Computed values

Task: estimate the r2SCAN result for Ba7Nb4MoO20 (P3m1).
Answer: energy above hull 7 meV/atom, cohesive energy 6.31 eV/atom and density 5.84 g/cm³

Task: estimate the r2SCAN result for YNpO$_6$H$_2$ (P-1, No. 2).
Answer: energy above hull 41 meV/atom, cohesive energy 5.49 eV/atom, density 5.67 g/cm³ and formation energy with spin-orbit coupling -2.500 eV/atom

Q: What does r2SCAN+rVV10 give for InGdTe$_2$ (R-3m, No. 166)?
A: The energy above hull is 20 meV/atom, the cohesive energy is 4.11 eV/atom, the density is 6.49 g/cm³ and the formation energy with spin-orbit coupling is -1.110 eV/atom.

Q: What does r2SCAN+rVV10 give for C$_{18}$H$_{13}$NO$_4$ (P-1, No. 2)?
A: The energy above hull is 229 meV/atom, the cohesive energy is 5.33 eV/atom and the density is 1.54 g/cm³.

Task: estimate the r2SCAN+rVV10 result for Ba$_3$AsN (C2/m, No. 12).
Answer: energy above hull 0.0 meV/atom, cohesive energy 3.98 eV/atom and density 5.52 g/cm³

Task: estimate the r2SCAN+rVV10 result for MnS$_6$Br$_2$ (C2/m, No. 12).
Answer: energy above hull 46 meV/atom, cohesive energy 3.13 eV/atom and density 3.14 g/cm³

Task: estimate the r2SCAN result for Sr$_2$O$_2$H$_2$ICl (P3m1, No. 156).
Answer: energy above hull 15 meV/atom, cohesive energy 4.24 eV/atom, density 3.74 g/cm³ and formation energy with spin-orbit coupling -2.177 eV/atom

Task: estimate the r2SCAN result for Nb$_2$BaO$_4$ (Pbcm, No. 57).
Answer: energy above hull 44 meV/atom, cohesive energy 6.60 eV/atom and density 6.42 g/cm³

Q: What does r2SCAN+rVV10 give for NpIn$_2$HgCl$_6$ (R3, No. 146)?
A: The energy above hull is 172 meV/atom, the cohesive energy is 3.32 eV/atom, the density is 4.22 g/cm³ and the formation energy with spin-orbit coupling is -1.427 eV/atom.

Task: estimate the r2SCAN result for ReDy$_3$O$_7$ (C222$_1$, No. 20) (remark: 4f levels left out).
Answer: energy above hull 25 meV/atom, density 9.04 g/cm³ and net moment without 4f moments 0.00 μB per formula unit

Q: What does r2SCAN give for La$_2$SiO$_4$Te (Pbcm, No. 57)?
A: The energy above hull is 0.0 meV/atom, the cohesive energy is 6.51 eV/atom, the density is 6.12 g/cm³ and the formation energy with spin-orbit coupling is -3.239 eV/atom.

Q: What does r2SCAN+U+rVV10 give for CoNiCl$_4$ (P2/m, No. 10)?
A: The energy above hull is 2 meV/atom and the density is 3.51 g/cm³.

Q: What does r2SCAN give for Sn$_2$PtFeNb$_2$ (I-42d, No. 122)?
A: The energy above hull is 0.0 meV/atom, the cohesive energy is 5.33 eV/atom, the density is 9.87 g/cm³ and the formation energy with spin-orbit coupling is -0.370 eV/atom.

Q: What does r2SCAN+rVV10 give for Cu$_2$PbK$_2$Br$_6$ (C2/m, No. 12)?
A: The energy above hull is 68 meV/atom, the cohesive energy is 3.09 eV/atom, the density is 4.23 g/cm³ and the formation energy with spin-orbit coupling is -1.050 eV/atom.

Q: What does r2SCAN+rVV10 give for ZnNaCsI$_4$ (P2$_1$/m, No. 11)?
A: The energy above hull is 17 meV/atom, the cohesive energy is 2.57 eV/atom, the density is 4.30 g/cm³ and the formation energy with spin-orbit coupling is -1.213 eV/atom.

Task: estimate the r2SCAN+U result for Co$_2$CaO$_4$ (I4$_1$/a, No. 88).
Answer: energy above hull 103 meV/atom and density 4.76 g/cm³